[MACE-MPA-0 (machine-learned potential)] K2NiF4-type barium orthostannate: conventional cell volume (Z = 2) = 238.2 Å³, volume per atom = 17.02 Å³
[GGA-PBE] orthorhombic BaPdS₂ [Cmcm]: conventional cell volume (16 atoms) = 419.2 Å³
[MACE-MPA-0 (machine-learned potential)] rhombohedral CoPdGe₂Si₂ [R3̄m]: conventional cell volume (hexagonal axes) = 282.2 Å³, number of atoms in the cell = 18, volume per atom = 15.68 Å³
[r²SCAN] tetragonal MgCo₂Ge₂ [I4/mmm]: conventional cell volume (10 atoms) = 147.0 Å³
[PBE+D3(BJ)] trigonal TiMoS₂Te₂ [P3m1]: conventional cell volume = 127.4 Å³, number of atoms in the cell = 6
[PET-OMat-S (machine-learned potential)] monoclinic SnPd₂SeS₂ [C2/m]: conventional cell volume = 512.6 Å³, number of atoms in the cell = 24
[HSE] tetragonal Rb₂GeH₅F [I4mm]: conventional cell volume = 290.8 Å³, number of atoms in the cell = 18
[r²SCAN] rhombohedral zinc hexafluorosilicate [R3̄]: conventional cell volume (hexagonal axes) = 264.8 Å³, number of atoms in the cell = 24